{"formula": "Mg₂₃Ga₆ intermetallic", "sg": "Fm-3m", "xc": "DFT (r2SCAN)", "unit cell volume (116 atoms) [Å³]": 2552, "volume per atom [Å³]": 22.00}